Crystal, Space group, Case, Functional, Remark, Result
GdRuO4, P-1, -, r²SCAN, -, electron effective mass 1.10 m_e
F2H3K3O8S2, "C2, #5", -, r²SCAN, -, bulk over shear modulus 2.13; longitudinal sound speed 4.04 km/s; transverse sound speed 2.17 km/s; mean sound speed 2.42 km/s; Debye temperature 303 K; minimum lattice thermal conductivity 0.82 W/(m K)
Ga4La3Mg7, "C2/m, #12", -, r²SCAN, -, elastic constant (C46) -3.2 GPa
Mo3Se4Te4W, "Cm, #8", "free-standing 2D crystal, 2 layers", rVV10, doubtful, hole mass (harmonic mean over directions) 1.493 m_e
O3Sn2Zn, "Pmmn, #59", "free-standing 2D crystal, 1 layer", HSE06+D3, -, cleavage energy 0.2 J/m2
C3Ca3N3Rh, "P6_3/m, #176", at 300 K, r²SCAN, -, frequency below which heat is carried (50%) 50 cm-1; frequency below which heat is carried (90%) 160 cm-1
Ti3O5, P2/c, -, r²SCAN+U, -, elastic constant (C11) 306 GPa; elastic constant (C12) 123 GPa; elastic constant (C13) 143 GPa; elastic constant (C22) 306 GPa; elastic constant (C23) 137 GPa; elastic constant (C33) 330 GPa
AlInMgSe4, "I-4, #82", -, r²SCAN+rVV10, -, formation energy -1.0 eV/atom
L12 Cu3Pd, -, at 3 GPa, MEAM (force field), -, lowest optical phonon at the zone centre (negative if imaginary) 130.3 cm⁻¹
O7PbTi3, "P2_1/m, #11", -, HSE, -, "complexity factor of the electrons in HSE06 1.9; electron mass in HSE06, in the lightest direction 1.27 mₑ; least vertical distance from the electrons' band to the next, near its edge, in HSE06 0.01 eV; assured complexity factor of the electrons in HSE06 1.9; assured density-of-states mass of the electrons in HSE06 4.10 mₑ; least vertical distance from the electrons' band to the next, near its edge, in HSE06, up to 5 eV 0.01 eV"
Sb2S2Se, R-3m, at 3 GPa, rev-vdW-DF2, without LO-TO splitting, highest zone-center phonon 283 cm-1
Br8SrTl2U, "P-1, #2", -, r²SCAN+U, -, effective density of valence states at 300 K 4.7e+20 per cm³; distance to the next valence band of its spin 0.00 eV; distance to the valence top of the other spin 0.00 eV
Al2Ga2N3P, "R3m, #160", -, r²SCAN, -, density 4.309 g/cm³; mean distance to the nearest neighbour 1.978 Å; lattice constant a 3.280 Å; lattice constant c 33.05 Å; mean distance from the N site to its 4 nearest neighbours 1.968 Å
C16H16CuN2O10, P-1, -, r²SCAN+rVV10, -, "electrons per atom (filled shells, N 2p) 1.8; band centre from the valence band top (filled shells, N 2p) -8.61 eV; electrons per atom (filled shells, H 1s) 0.6; band centre from the valence band top (filled shells, H 1s) -5.74 eV; electrons per atom (filled shells, Cu 3d) 9.2; band centre from the valence band top (filled shells, Cu 3d) -2.16 eV"
Fe2MgY2, "P4/mbm, #127", -, r²SCAN, -, mean interband ε2 from 800 to 2500 nm 36
AlFGeSr, "P4/nmm, #129", -, r²SCAN, -, mean Bader basin volume (Sr) 17.9 Å³; mean Bader basin volume (Al) 8.9 Å³; mean Bader basin volume (Ge) 38.0 Å³; mean Bader basin volume (F) 14.4 Å³
BaIrGe, P213, -, r²SCAN, -, mean Bader basin volume (Ba) 27.0 Å³; mean Bader basin volume (Ir) 28.8 Å³; mean Bader basin volume (Ge) 21.4 Å³
H3O16P4W2, "P1, #1", -, r²SCAN+U, -, theoretical least direct gap 1.48 eV; theoretical band gap with spin-orbit coupling 1.41 eV
BHg2LiSe4, "I-4, #82", -3% biaxial strain in the (001) plane, PBE0, -, lowest optical phonon at the zone centre (negative if imaginary) 32.29 cm⁻¹
C16H12Cl2HgN4O2, "P-1, #2", -, r²SCAN+rVV10, -, field gradient Vzz (O) -13.0 ×10²¹ V/m²; field gradient's asymmetry (O) 0.60; quadrupole coupling size (O) 8.07 MHz; highest NQR line (O) 2.28 MHz; field gradient Vzz (Cl) 18.9 ×10²¹ V/m²; field gradient's asymmetry (Cl) 0.27
Bi2CsPt2Rb3Sb2, "Cm, #8", 2 + 2 superlattice, HSE, -, density 6.210 g/cm³; mean distance to the nearest neighbour 3.048 Å; lattice constant a 14.60 Å; lattice constant b 7.593 Å; lattice constant c 13.90 Å; β of the conventional cell 90.01 °
SrMo3O6(PO4)2, P21/m, -, r²SCAN+U, -, electron mass (along b) 49 m_e
Na2NpRhSe4, "P2/m, #10", -, r²SCAN shifted to the HSE06 gap, -, refractive index at long wavelengths 3.42; electronic permittivity 11.7; refractive index at 589 nm 2.57; birefringence at long wavelengths 1.037; birefringence at 589 nm 0.936; onset of direct absorption at 1 per μm 0.86 eV
BrCl3Cs2Cu, "I4mm, #107", -, r²SCAN+D3(BJ), -, formation energy -1.6 eV/atom
zinc tin antimonide, "I-42d, #122", -, r²SCAN + SOC, "The undoped crystal's own electrons and holes change the coefficient by 10 μV/K or more up to 10¹⁸ per cm³ at 300 K, up to 10¹⁹ at 600 K and up to 10²⁰ at 900 K, and the second set's often at heavier doping and lower temperature too. Those values, of which some even have their sign reversed, hang on the gap, and on giving electrons and holes the same relaxation time. r2SCAN usually makes a gap too narrow", undoped carriers of each sign (300 K) 1.9e+17 per cm³; undoped carriers of each sign (600 K) 3e+18 per cm³; undoped carriers of each sign (900 K) 1.2e+19 per cm³
PbGe5P6, Cm, -, rVV10, -, volume 24 Å³/atom
monoclinic yttrium oxytungstate, -, "(013) slab, terminated by a half-occupied layer of O, with O beneath", r²SCAN, -, outer atoms move out from slab middle (O) 0.18 Å
FeGe2RhSr, "I-4m2, #119", -, r²SCAN, -, "electrons per atom (filled shells, Ge 4p) 3.2; band centre from the Fermi level (filled shells, Ge 4p) -3.07 eV"
AgCa2O6Ta, "P2_1/m, #11", -, HSE, -, theoretical least direct gap 1.87 eV; theoretical band gap with spin-orbit coupling 1.67 eV; theoretical least direct gap with spin-orbit coupling 1.87 eV
Cl4NV, "P-1, #2", -, r²SCAN+U+rVV10, -, bulk modulus 14 GPa
NbRh2Zr2, "Immm, #71", -, r²SCAN, -, elastic Debye temperature 270.4 K
film of Au (100) on RuSi (100), -, -, r²SCAN+rVV10 with HSE06 band edges, this method failed a lab check: a barrier's change between two metals on one substrate, electron barrier 0.43 eV; hole barrier 0.27 eV